Within MACE-MPA-0 (machine-learned potential), LaYMn₂Rh₂P₄ (No. 21) is found to have a unit cell volume (20 atoms) of 314.4 Å³ and a volume per atom of 15.72 Å³. Within DFT (r2SCAN), HfZr₂N₃ (No. 11) is found to have a unit cell volume of 142.9 Å³ and a number of atoms in the cell of 12. Within DFT (PBEsol), CsHf₆Zr₃N₁₂ (No. 157) is found to have a unit cell volume (Z = 1) of 346.3 Å³. Within PET-MAD-S 1.6 (machine-learned potential), KAgLa₂Cd₂F₁₂ (No. 174) is found to have a unit cell volume (Z = 1) of 247.7 Å³. Within DFT (PBEsol), Ba₃ZrTi₂O₉ (No. 25) is found to have a unit cell volume of 201.2 Å³ and a number of atoms in the cell of 15. Within DFT (r2SCAN), Cr2Tl (I4/mmm) is found to have a unit cell volume (6 atoms) of 89.37 Å³. Ta₂HfMoP₄ (No. 25) was studied in DFT (PBEsol), where its unit cell volume equals 124.8 Å³ and its number of atoms in the cell equals 8. YAgO2 (P63/mmc) was studied in DFT (r2SCAN), where its unit cell volume (8 atoms) equals 131.9 Å³. TiRhCu2Ni2 (Imm2) was studied in PET-OMat-S (machine-learned potential), where its unit cell volume (12 atoms) equals 149.0 Å³ and its volume per atom equals 12.41 Å³. Ca₃NbO₄ (No. 221) was studied in DFT (r2SCAN), where its unit cell volume (Z = 1) equals 101.5 Å³. Within DFT (PBEsol), BaPBiO₆ (No. 149) is found to have a unit cell volume of 130.6 Å³ and a number of atoms in the cell of 9. ordered CsPbAs₀.₅P₀.₅ (No. 160) was studied in DFT (PBEsol), where its unit cell volume (hexagonal axes) equals 640.5 Å³ and its number of atoms in the cell equals 18. Within PET-OMat-S (machine-learned potential), Hf₂MnIr (No. 123) is found to have a unit cell volume (Z = 1) of 66.24 Å³. Within PBE+D3(BJ), Sb4S3Se3 (P21/m) is found to have a unit cell volume of 498.9 Å³ and a number of atoms in the cell of 20. CdZn₅S₄Se₂ (No. 156) was studied in DFT (PBEsol), where its unit cell volume (12 atoms) equals 253.1 Å³. ScZr₂O₅Br (No. 59) was studied in r2SCAN+D4, where its unit cell volume equals 253.4 Å³ and its number of formula units Z equals 2.